First-principles data

an amorphous solid of 10.0% As, 30.0% Cu, 6.0% Se, 54.0% Te by atoms by r2SCAN+rVV10 (remark: a learned potential made the glass; its conductivities tend to be high) -> Cahill–Pohl κ$_{min}$ at room temperature 0.36 W m⁻¹ K⁻¹, Cahill-Pohl lower limit to the thermal conductivity at high T 0.37 W m⁻¹ K⁻¹, longitudinal sound velocity v$_l$ 2.80 km/s, shear wave speed 1.50 km/s
non-crystalline silicon aluminum oxynitride (Si$_{0.91}$Al$_{0.09}$O$_{0.387}$N$_{1.046}$) by r2SCAN+rVV10 (remark: a learned potential made the glass) -> Cahill–Pohl κ$_{min}$ at room temperature 1.5 W m⁻¹ K⁻¹, Cahill-Pohl lower limit to the thermal conductivity at high T 2.2 W m⁻¹ K⁻¹, longitudinal sound velocity v$_l$ 9.33 km/s, shear wave speed 5.43 km/s
non-crystalline Nb$_{0.58}$Si$_{0.42}$O$_{2.29}$ by r2SCAN+rVV10 (remark: a learned potential made the glass; the cells have voids) -> Cahill–Pohl κ$_{min}$ at room temperature 0.82 W m⁻¹ K⁻¹, Cahill-Pohl lower limit to the thermal conductivity at high T 0.90 W m⁻¹ K⁻¹, longitudinal sound velocity v$_l$ 4.61 km/s, shear wave speed 2.66 km/s
non-crystalline Sn$_{0.65}$Al$_{0.26}$Mg$_{0.09}$O$_{1.78}$ by r2SCAN+rVV10 (remark: a learned potential made the glass) -> Cahill–Pohl κ$_{min}$ at room temperature 1.1 W m⁻¹ K⁻¹, Cahill-Pohl lower limit to the thermal conductivity at high T 1.3 W m⁻¹ K⁻¹, longitudinal sound velocity v$_l$ 5.85 km/s, shear wave speed 3.11 km/s
non-crystalline Zn$_{0.56}$Hf$_{0.24}$Zr$_{0.11}$In$_{0.09}$O$_{1.4}$ by r2SCAN+rVV10 (remark: a learned potential made the glass) -> Cahill–Pohl κ$_{min}$ at room temperature 0.89 W m⁻¹ K⁻¹, Cahill-Pohl lower limit to the thermal conductivity at high T 0.99 W m⁻¹ K⁻¹, longitudinal sound velocity v$_l$ 4.83 km/s, shear wave speed 2.41 km/s
non-crystalline Zr$_{0.57}$Sc$_{0.35}$Sr$_{0.08}$O$_{1.75}$ by r2SCAN+rVV10 (remark: a learned potential made the glass) -> Cahill–Pohl κ$_{min}$ at room temperature 1.1 W m⁻¹ K⁻¹, Cahill-Pohl lower limit to the thermal conductivity at high T 1.3 W m⁻¹ K⁻¹, longitudinal sound velocity v$_l$ 6.06 km/s, shear wave speed 3.18 km/s